Calculated properties

We ran r²SCAN on tetragonal As4 Mn1 Ni3 Sr2 (P-4m2, tetragonal) and found that its E_above_hull is 38 meV per atom, its atomization energy per atom is 3.97 eV atom⁻¹, its density of states at the Fermi level is 0.34 per eV per atom, its band value of the electronic specific heat coefficient is 8.1 mJ/(mol K²) and its crystallographic density Dx is 6.54 g cm⁻³.
When cubic Mg23 Sb1 Y6 (Fm-3m, cubic) is calculated with r²SCAN, the E_above_hull is 0.0 meV per atom, the atomization energy per atom is 2.40 eV atom⁻¹, the density of states at the Fermi level is 0.62 per eV per atom, the band value of the electronic specific heat coefficient is 43.8 mJ/(mol K²), the crystallographic density Dx is 2.73 g cm⁻³ and the DFT+SOC formation energy is -0.176 eV atom⁻¹.
We ran r²SCAN on cubic B6 Co21 Ge2 (Fm-3m, cubic) and found that its E_above_hull is 27 meV per atom, its atomization energy per atom is 5.08 eV atom⁻¹, its density of states at the Fermi level is 0.78 per eV per atom, its band value of the electronic specific heat coefficient is 53.4 mJ/(mol K²) and its crystallographic density Dx is 8.59 g cm⁻³.
When CaTaRu2 (P4/mmm) is calculated with r²SCAN, the E_above_hull is 56 meV per atom, the atomization energy per atom is 5.87 eV atom⁻¹, the density of states at the Fermi level is 0.40 per eV per atom, the band value of the electronic specific heat coefficient is 3.76 mJ/(mol K²), the crystallographic density Dx is 10.03 g cm⁻³ and the DFT+SOC formation energy is -0.215 eV atom⁻¹.
When τ-phase Tm₂Ni₂₁B₆ is calculated with r²SCAN, the E_above_hull is 0.0 meV per atom, the density of states at the Fermi level is 0.51 per eV per atom, the band value of the electronic specific heat coefficient is 35.1 mJ/(mol K²), the crystallographic density Dx is 9.27 g cm⁻³ and the total magnetization excluding 4f moments is 1.01 μB per formula unit.
When monoclinic Co5 Pt1 Te12 (C2/m, monoclinic) is calculated with r2SCAN+rVV10, the E_above_hull is 33 meV per atom, the atomization energy per atom is 3.60 eV atom⁻¹, the density of states at the Fermi level is 0.42 per eV per atom, the band value of the electronic specific heat coefficient is 17.8 mJ/(mol K²), the crystallographic density Dx is 7.93 g cm⁻³ and the DFT+SOC formation energy is -0.198 eV atom⁻¹.
When orthorhombic Ir1 S1 Zr3 (Cmcm, orthorhombic) is calculated with r²SCAN, the E_above_hull is 10 meV per atom, the atomization energy per atom is 6.62 eV atom⁻¹, the density of states at the Fermi level is 0.39 per eV per atom, the band value of the electronic specific heat coefficient is 4.65 mJ/(mol K²), the crystallographic density Dx is 8.37 g cm⁻³ and the DFT+SOC formation energy is -1.192 eV atom⁻¹.
When Sc4PTeSe2 (P2/m) is calculated with r²SCAN, the E_above_hull is 60 meV per atom, the atomization energy per atom is 5.03 eV atom⁻¹, the density of states at the Fermi level is 0.49 per eV per atom, the band value of the electronic specific heat coefficient is 9.20 mJ/(mol K²), the crystallographic density Dx is 4.84 g cm⁻³ and the DFT+SOC formation energy is -1.672 eV atom⁻¹.